Simulation summary

hybrid DFT (HSE06) gives the zinc beryllium telluride ZnBe₄Te₅ in I-4, #82 a formation enthalpy of -0.5 eV per atom.
DFT (r2SCAN) predicts that Sr₂H₃I in P-3m1, #164 has an electron DOS effective mass of 3.3 m₀, a conduction band effective density of states Nc at room temperature of 1.5e+20 cm⁻³, an energy distance from the lowest conduction band to the next of 0.00 eV, a hole eff. mass of 0.41 m₀, a mdh* of 0.66 m₀ and an effective density of states in the valence band at room temperature of 1.3e+19 cm⁻³.
DFT (r2SCAN) gives the barium gallium germanide Ba₃GaGe₃ in Imm2, #44 a germanium 4s occupation number per atom of 1.5, an occupied Ge 4s band center relative to the Fermi level of -8.44 eV, a germanium 4p occupation number per atom of 3.5 and an occupied Ge 4p band center relative to the Fermi level of -2.40 eV.
HSE06+SOC predicts that hole carriers in magnesium zinc selenide MgZnSe₂ in R3m, #160 has a S (600 K, doping 1e+18 cm⁻³) of 635 μV K⁻¹, a S (600 K, doping 1e+19 cm⁻³) of 438 μV K⁻¹, a S (600 K, doping 1e+20 cm⁻³) of 249 μV K⁻¹ and a S (600 K, doping 1e+21 cm⁻³) of 101 μV K⁻¹.
DFT (r2SCAN) gives intermetallic Ni₂NbIn in Fm-3m, #225 a reflectance at 450 nm of 53 %, a reflectance at 550 nm of 49 %, a reflectance at 633 nm of 49 % and a reflectance at 650 nm of 49 %.
PBEsol+DMFT predicts that the calcium cobalt nitride Ca₂Co₂N₃ in C2/m, #12 has a highest long-lived on-site d-electron moment in the paramagnetic (PM) phase of 0.473 μ_B, a largest instantaneous d-shell moment m_inst of 1.663 μ_B and a ratio of the quasiparticle effective mass to the band mass of 1.585.
r2SCAN+rVV10 predicts that the barium strontium copper sulfide BaSrCuS₃ in Cmcm, #63 has a total magnetic moment per atom of 0.0 μB/atom.
DFT (r2SCAN) gives SrMg3TiN4 in Cm (at 600 K) a size of cubic forces relative to harmonic forces in per cent for classical thermal motion of 21, a % of heat-carrying phonon scattering from 4ph processes of 12 and a tunnelling contribution as a percentage of thermal conductivity of 10.